MoSi3C4 [P3m1] by GFN1-xTB (tight binding) -> lowest optical-branch frequency at the BZ center (negative for an imaginary mode) 102.6 1/cm
CoZnO2 [Cm] by rigid-ion Morse (force field) -> lowest optical-branch frequency at the BZ center (negative for an imaginary mode) 95.65 1/cm
WNbMo₂ [Fm3̄m] by MACE-MPA-0 (machine-learned potential) -> lowest optical-branch frequency at the BZ center (negative for an imaginary mode) 174.2 1/cm
CaC₂ [I4/mmm], +2.4% biaxial strain parallel to (100) by PBEsol -> lowest optical-branch frequency at the BZ center (negative for an imaginary mode) 227.0 1/cm
SrSn2Sb2 [P-3m1] by PET-MAD-S 1.6 (machine-learned potential) -> lowest optical-branch frequency at the BZ center (negative for an imaginary mode) 47.74 1/cm
Li₂CGe [P6₃/mmc] by AM05 -> lowest optical-branch frequency at the BZ center (negative for an imaginary mode) 31.79 1/cm
AuCd [P6₃/mmc], in the unit cell of AuSn by RPBE -> lowest optical-branch frequency at the BZ center (negative for an imaginary mode) 68.12 1/cm
ordered Mg₀.₅Cd₀.₅PbO₂ [Pm] by PBE -> lowest optical-branch frequency at the BZ center (negative for an imaginary mode) 45.60 1/cm, mean electronic dielectric constant ε_∞ 4.758, directionally averaged long-wavelength refractive index 2.181
LiNiBC [P4/nmm] by r2SCAN -> lowest optical-branch frequency at the BZ center (negative for an imaginary mode) -67.39 1/cm
BeZnSe2 [P3m1] by PBEsol -> lowest optical-branch frequency at the BZ center (negative for an imaginary mode) 70.97 1/cm
TaWS₄, 2D sheet, -1.5% in-plane uniaxial strain perpendicular to the shortest lattice vector by PBEsol -> lowest optical-branch frequency at the BZ center (negative for an imaginary mode) 112.4 1/cm
AlB2-type LuB₂ by PBE -> lowest optical-branch frequency at the BZ center (negative for an imaginary mode) 349.8 1/cm
PbZnSe₂ [R3̄m], -1.2% biaxial strain parallel to (0001) by PBEsol -> lowest optical-branch frequency at the BZ center (negative for an imaginary mode) 29.56 1/cm
antifluorite Mg₂Si, -2.25% biaxial strain parallel to (001) by SevenNet-l3i5 (machine-learned potential) -> lowest optical-branch frequency at the BZ center (negative for an imaginary mode) 193.2 1/cm
NbMo₃N₄ [P6̄m2] by PBEsol -> lowest optical-branch frequency at the BZ center (negative for an imaginary mode) 132.4 1/cm
cristobalite-like BPO₄, +1.5% biaxial strain parallel to (100) by PBEsol -> lowest optical-branch frequency at the BZ center (negative for an imaginary mode) 212.4 1/cm, orientation-averaged phonon thermal conductivity at 300 K 42.78 W/m·K, κ_L perpendicular to c at 300 K 44.34 W/m·K, phonon thermal conductivity along the c-axis at 300 K 39.64 W/m·K, lattice thermal conductivity (κ_xx + κ_yy + κ_zz)/3 at 300 K with one isotope per element 42.95 W/m·K
PtCu₃ [Pm3̄m], uniaxial strain ε = +1.2% along [001] by r2SCAN -> lowest optical-branch frequency at the BZ center (negative for an imaginary mode) 135.8 1/cm
MgSiAs₂ [R3̄m], +1% biaxial strain parallel to (0001) by PBEsol -> lowest optical-branch frequency at the BZ center (negative for an imaginary mode) 116.7 1/cm
LiZnN [F4̄3m] by LDA -> lowest optical-branch frequency at the BZ center (negative for an imaginary mode) 355.4 1/cm
BaAg₂As₂ [I4/mmm] by PBEsol -> lowest optical-branch frequency at the BZ center (negative for an imaginary mode) -28.72 1/cm
D022 TiAl₃ [I4/mmm], +1.6% [001] uniaxial strain, lateral dimensions fixed by r2SCAN -> lowest optical-branch frequency at the BZ center (negative for an imaginary mode) 198.2 1/cm
TiNiGe half-Heusler by LDA -> lowest optical-branch frequency at the BZ center (negative for an imaginary mode) 253.7 1/cm
YGaN₂ [P4̄m2] by PET-OMAD-S (machine-learned potential) -> lowest optical-branch frequency at the BZ center (negative for an imaginary mode) 159.7 1/cm
ordered Mg₀.₅Zn₀.₅Se [P3m1] by PBEsol -> lowest optical-branch frequency at the BZ center (negative for an imaginary mode) 49.44 1/cm, mean electronic dielectric constant ε_∞ 5.979, average linear thermal expansion coefficient at 300 K 5.517 ×10⁻⁶ K⁻¹, linear thermal expansivity normal to the c-axis at 300 K 7.623 ×10⁻⁶ K⁻¹, linear thermal expansion coefficient parallel to the c axis at 300 K 1.304 ×10⁻⁶ K⁻¹, Grüneisen parameter at 300 K 0.570